compound  symmetry  theory  remark  result
BiZrHfAs  P-6m2, hexagonal  r2SCAN  -  cell volume V 182.2 Å³; number of atoms in the cell 8
Au3Co  Pm-3m, cubic  MACE-MPA-0 (machine-learned potential)  not the ground state  cell volume V 66.21 Å³; number of formula units Z 1; volume per atom 16.55 Å³
V2CuO6  P-1, triclinic  r²SCAN+U  -  cell volume V (Z = 1) 110.6 Å³
lime (CaO)  -  HSE06  -  cell volume V 110.5 Å³; number of formula units Z 4
WC-type TaN  -  PBEsol  -  cell volume V (2 atoms) 21.31 Å³
Ti3HfSi4  Pm, monoclinic  PBE  -  cell volume V 124.2 Å³; number of formula units Z 1
MoRb4S4  P-43m, cubic  MACE-MPA-0 (machine-learned potential)  -  cell volume V (Z = 1) 320.4 Å³
MgS  P63mc, hexagonal  LDA  -  cell volume V (12 atoms) 263.3 Å³
Ru2AuAl3  Cmmm  vdW-DF-C09  -  cell volume V (12 atoms) 168.2 Å³
MnPd2PtO6  Cmmm  PBEsol  -  cell volume V 220.8 Å³; number of atoms in the cell 20
Hg3Sb2Se3  R3m, rhombohedral  r²SCAN+D4  -  cell volume V (hexagonal axes) 706.8 Å³; number of atoms in the cell 24
CuBaTeF  P4/nmm, tetragonal  r²SCANh  -  cell volume V (8 atoms) 184.2 Å³
PdNiCo10Fe2Mn2  I4/mmm, tetragonal  PBEsol  -  cell volume V 345.6 Å³; number of formula units Z 2
CO2-V  -  r²SCAN+rVV10  -  cell volume V (12 atoms) 89.64 Å³
wurtzite InN  -  GFN1-xTB (tight binding)  -  cell volume V 69.66 Å³; number of atoms in the cell 4
Ni2TaSi3  P-4m2, tetragonal  SevenNet-l3i5 (machine-learned potential)  -  cell volume V 84.61 Å³; number of formula units Z 1
Mn4MgSi8O22  P1, triclinic  r²SCAN+U  -  cell volume V (Z = 1) 410.2 Å³
MoNbB4  P6/mmm, hexagonal  r2SCAN  -  cell volume V 53.82 Å³; number of formula units Z 1
CrSbCl  P3m1, trigonal  LDA  not the ground state  cell volume V (Z = 1) 64.89 Å³
Al2InN2Sb  P3m1, trigonal  rev-vdW-DF2  -  cell volume V (Z = 1) 106.3 Å³; volume per atom 17.72 Å³
cubic double perovskite NbAlSr2O6  -  AM05  -  cell volume V 470.5 Å³; number of atoms in the cell 40; volume per atom 11.76 Å³
SrO  Pm-3m  r²SCAN0  -  cell volume V 29.56 Å³; number of atoms in the cell 2
Bi2Cs4O5  Cm, monoclinic  r2SCAN  -  cell volume V 623.6 Å³; number of formula units Z 2
TiSn2S5Se  P3m1  optB88-vdW  -  cell volume V (9 atoms) 204.0 Å³; volume per atom 22.67 Å³
CsLaS2  R-3m  PBE+D3  -  cell volume V (hexagonal axes, Z = 3) 392.5 Å³
AlCaSi  I41md, tetragonal  r2SCAN  -  cell volume V (12 atoms) 264.0 Å³; volume per atom 22.00 Å³
Al4LiCsSb2Te4  C2, monoclinic  optB86b-vdW  -  cell volume V (48 atoms) 1549 Å³; volume per atom 32.28 Å³
Ni2Pd2Ti3P4  Pm, monoclinic  r2SCAN  -  cell volume V 156.6 Å³; number of formula units Z 1; volume per atom 14.24 Å³
Pt  Fm-3m  r2SCAN  -  cell volume V 61.31 Å³; number of atoms in the cell 4
AuCs3S2  R-3c, rhombohedral  r2SCAN  -  cell volume V (hexagonal axes) 1463 Å³; number of atoms in the cell 36; volume per atom 40.65 Å³
InAl2ScO6  Cm, monoclinic  PBEsol  -  cell volume V 221.2 Å³; number of atoms in the cell 20
SnAlO3  P-31m, trigonal  r2SCAN  -  cell volume V 138.1 Å³; number of formula units Z 2